Computed values

r2SCAN+D4 predicts that Bi(N3)3 (space group P-1) has a volume of the unit cell (Z = 2) of 273.8 Å³ and a volume per atom of 13.69 Å³. vdW-DF-C09 predicts that ZnTe (space group P63/mmc) has a volume of the unit cell (4 atoms) of 114.3 Å³. PET-OMat-S (machine-learned potential) predicts that Cu5Pt3Ni6 (space group Cm) has a volume of the unit cell of 344.5 Å³, a number of atoms in the cell of 28 and a volume per atom of 12.30 Å³. PET-MAD-S 1.6+D3(BJ) (machine-learned potential) gives Sc₂LaCs₃S₆ (space group Cm, no. 8) a volume of the unit cell (Z = 2) of 664.0 Å³. PBEsol gives TlIH₆ (space group R-3m, no. 166) a volume of the unit cell (hexagonal axes, 24 atoms) of 277.1 Å³. r²SCAN gives Al₂Ru (space group I4/mmm, no. 139) a volume of the unit cell (6 atoms) of 82.22 Å³. r2SCAN-L predicts that full-Heusler SnPd₂Ti has a volume of the unit cell of 268.4 Å³ and a number of atoms in the cell of 16. r²SCAN gives Ag2PbO2 (space group C2/c) a volume of the unit cell (20 atoms) of 353.5 Å³. r²SCAN gives CaSr₂F₆ (space group Immm, no. 71) a volume of the unit cell of 274.3 Å³ and a number of formula units Z of 2. r²SCAN predicts that NiCoLa₂Si₄ (space group Amm2, no. 38) has a volume of the unit cell (Z = 2) of 287.5 Å³ and a volume per atom of 17.97 Å³. r²SCAN predicts that Ir₃FeCa₂Si₄ (space group P-4m2, no. 115) has a volume of the unit cell (10 atoms) of 165.6 Å³ and a volume per atom of 16.56 Å³. r²SCAN gives Cs2Cd3Te4 (space group Ibam) a volume of the unit cell (36 atoms) of 1420 Å³. r²SCAN gives In2Al2As3Bi (space group Pm) a volume of the unit cell (Z = 1) of 221.8 Å³. r²SCAN gives TiBaSi₂O₇ (space group C2, no. 5) a volume of the unit cell of 274.1 Å³ and a number of atoms in the cell of 22. r2SCANh gives lithium calcium hexafluoroaluminate (space group P312, no. 149) a volume of the unit cell of 103.3 Å³, a number of formula units Z of 1 and a volume per atom of 11.48 Å³. r²SCAN gives AuCuV₁₀ (space group C2/m, no. 12) a volume of the unit cell (24 atoms) of 321.8 Å³ and a volume per atom of 13.41 Å³. HSE06 predicts that YTh2GeSi4 (space group Fdd2) has a volume of the unit cell (Z = 8) of 1383 Å³. rev-vdW-DF2 predicts that Ta2CAs2 (space group R-3m) has a volume of the unit cell (hexagonal axes) of 239.6 Å³, a number of formula units Z of 3 and a volume per atom of 15.97 Å³. r2SCAN+rVV10 gives Sn₄Mg₇La₃ (space group C2/m, no. 12) a volume of the unit cell (28 atoms) of 726.9 Å³. MACE-MPA-0 (machine-learned potential) predicts that W3MoO12 (space group Pmmm) has a volume of the unit cell of 229.8 Å³, a number of atoms in the cell of 16 and a volume per atom of 14.36 Å³. r²SCAN predicts that Ir₂AlO₆ (space group P321, no. 150) has a volume of the unit cell (Z = 3) of 266.5 Å³. optB86b-vdW gives Ta3VW2C3 (space group P3m1) a volume of the unit cell (9 atoms) of 116.0 Å³. LDA gives hexagonal gallium(II) sulfide a volume of the unit cell (Z = 4) of 165.9 Å³ and a volume per atom of 20.74 Å³. r²SCAN gives Co₁₆MoNb₁₅Ge₁₂Si₄ (space group I-43m, no. 217) a volume of the unit cell (96 atoms) of 1441 Å³.